First-principles data

[HSE06] ZnMgSi2Sb3P (P1), +1.6% [001] uniaxial strain: min. optical phonon freq. at Γ (imag. as negative) = 63.24 cm⁻¹
[r²SCAN with HSE06 band edges] silver zinc phosphate (P21), O interstitial, Δμ from equilibrium with the host's decomposition products: defect formation energy at mid-gap = 2.49 eV
[HSE06] AgFeSb (silver iron antimonide) (P4/nmm): calculated energy gap = 0.0 eV
[r2SCAN] W2Ru5Ir intermetallic (I4/mmm): L* = 85, CIELAB a* (+ red, − green) = -1, CIE 1976 b* coordinate = 0.00, chroma C* = 1